First-principles data

Q: What does PBEsol+DMFT give for BaLaTi2O6 (P4/mmm)?
A: The coefficient of the T-linear term in the electronic heat capacity is 11.61 mJ/(mol K²).

Task: estimate the DFT (r2SCAN) result for Gd3ONSe2 (C2/m).
Answer: constant-volume heat capacity (Cv, 50 K) 50.4 J/(mol K), constant-volume heat capacity (Cv, 100 K) 99.4 J/(mol K), constant-volume heat capacity (Cv, 200 K) 140.0 J/(mol K), constant-volume heat capacity (Cv, 298 K) 155.4 J/(mol K), constant-volume heat capacity (Cv, 600 K) 169.4 J/(mol K) and constant-volume heat capacity (Cv, 1000 K) 172.9 J/(mol K)

Task: estimate the DFT (r2SCAN) result for ThRuAsN (P4/nmm).
Answer: formation energy relative to the convex hull 0.0 meV atom⁻¹, E_coh 6.32 eV atom⁻¹, density of states at the Fermi energy 0.25 per eV per atom, Sommerfeld parameter γ from the bare DOS at E_F 2.32 mJ/(mol K²), D_calc 9.74 g/cc and E_form (SOC) -1.342 eV atom⁻¹

Task: estimate the r2SCAN+rVV10 result for ordered CeAs0.25P0.75 (Pmmm).
Answer: formation energy relative to the convex hull 4 meV atom⁻¹, E_coh 5.61 eV atom⁻¹, density of states at the Fermi energy 1.15 per eV per atom, Sommerfeld parameter γ from the bare DOS at E_F 5.42 mJ/(mol K²) and D_calc 5.78 g/cc

Q: What does DFT (r2SCAN) give for TiNbWAl (P4mm)?
A: The formation energy relative to the convex hull is 43 meV atom⁻¹, the E_coh is 5.92 eV atom⁻¹, the density of states at the Fermi energy is 0.53 per eV per atom, the Sommerfeld parameter γ from the bare DOS at E_F is 5.00 mJ/(mol K²), the D_calc is 8.87 g/cc and the E_form (SOC) is -0.238 eV atom⁻¹.

Q: What does DFT-PBEsol give for Hf3InN4 (Pm-3m)?
A: The mean linear thermal expansivity at 300 K is 7.363 ppm/°C, the Grüneisen parameter at 300 K is 1.837, the C_p(300 K) is 166.72 J/(mol K) and the S_298.15 is 191.52 J/(mol K).

Q: What does DFT (r2SCAN) give for U3Ni3Sn4 (I-43d)?
A: The formation energy relative to the convex hull is 0.0 meV atom⁻¹, the E_coh is 4.70 eV atom⁻¹, the density of states at the Fermi energy is 0.95 per eV per atom, the Sommerfeld parameter γ from the bare DOS at E_F is 22.5 mJ/(mol K²), the D_calc is 10.78 g/cc and the E_form (SOC) is -0.372 eV atom⁻¹.
As measured, it has a Sommerfeld coefficient of 276 mJ/(mol K²) (Y3Au3Sb4 type, polycrystal).

Task: estimate the PBEsol+DMFT result for RuPdP (F-43m).
Answer: coefficient of the T-linear term in the electronic heat capacity 3.213 mJ/(mol K²)

Q: What does PBEsol+DMFT at 600 K with a fixed double counting give for V3Co3GaGe2 (P-62m) (double counting: fixed, bands: pbesol, kelvin: 600)?
A: The magnetic-ion character at the poorer band edge in DMFT, set to 0 if gapless or if a wide band determines the gap is 0.00 % and the electronic heat capacity coefficient by DMFT is 78.3 mJ/(mol K²).

Q: What does PBEsol+DMFT give for NiCuCl6 (R-3)?
A: The coefficient of the T-linear term in the electronic heat capacity is 25.456 mJ/(mol K²).

Task: estimate the DFT (r2SCAN) result for La3ScO6 (R-3).
Answer: constant-volume heat capacity (Cv, 50 K) 36 J/(mol K), constant-volume heat capacity (Cv, 100 K) 98 J/(mol K), constant-volume heat capacity (Cv, 200 K) 178 J/(mol K), constant-volume heat capacity (Cv, 298 K) 211 J/(mol K), constant-volume heat capacity (Cv, 600 K) 238 J/(mol K) and constant-volume heat capacity (Cv, 1000 K) 245 J/(mol K)

Task: estimate the DFT (r2SCAN) result for Sc6CSb2 (Fm-3m).
Answer: formation energy relative to the convex hull 76 meV atom⁻¹, E_coh 4.82 eV atom⁻¹, density of states at the Fermi energy 0.52 per eV per atom, Sommerfeld parameter γ from the bare DOS at E_F 11.07 mJ/(mol K²), D_calc 4.76 g/cc and E_form (SOC) -0.719 eV atom⁻¹

Q: What does DFT (r2SCAN) give for Ag2In5 (I4/mmm)?
A: The formation energy relative to the convex hull is 70 meV atom⁻¹, the E_coh is 2.52 eV atom⁻¹, the density of states at the Fermi energy is 0.38 per eV per atom, the Sommerfeld parameter γ from the bare DOS at E_F is 6.23 mJ/(mol K²) and the D_calc is 8.03 g/cc.

Q: What does DFT (r2SCAN) give for Mg4RhAg (P4/mmm)?
A: The formation energy relative to the convex hull is 12 meV atom⁻¹, the E_coh is 2.81 eV atom⁻¹, the density of states at the Fermi energy is 0.27 per eV per atom, the Sommerfeld parameter γ from the bare DOS at E_F is 3.78 mJ/(mol K²) and the D_calc is 4.74 g/cc.

Task: estimate the DFT (r2SCAN) result for Y2ScInS6 (R3).
Answer: constant-volume heat capacity (Cv, 50 K) 59 J/(mol K), constant-volume heat capacity (Cv, 100 K) 139 J/(mol K), constant-volume heat capacity (Cv, 200 K) 208 J/(mol K), constant-volume heat capacity (Cv, 298 K) 229 J/(mol K), constant-volume heat capacity (Cv, 600 K) 244 J/(mol K) and constant-volume heat capacity (Cv, 1000 K) 248 J/(mol K)

Task: estimate the DFT (r2SCAN) result for V8Ir (I4/mmm).
Answer: formation energy relative to the convex hull 20 meV atom⁻¹, E_coh 5.20 eV atom⁻¹, density of states at the Fermi energy 1.08 per eV per atom, Sommerfeld parameter γ from the bare DOS at E_F 22.86 mJ/(mol K²), D_calc 8.36 g/cc and E_form (SOC) -0.258 eV atom⁻¹